Calculated properties

- La2 Sn9 Sr1 [P4/mmm]: r2SCAN L* value 89, a* value 1, b* 4, chroma in the CIE L*a*b* colour space 4
- In1 Na1 [Fd-3m]: r2SCAN L* value 88, a* value -4, b* 3, chroma in the CIE L*a*b* colour space 5
- Ag3AuZn3 [Cmmm]: r2SCAN L* value 91, a* value 1, b* -1, chroma in the CIE L*a*b* colour space 2
- As2 Pd1 Y1 [I4/mmm]: r2SCAN L* value 75, a* value 3, b* -1, chroma in the CIE L*a*b* colour space 4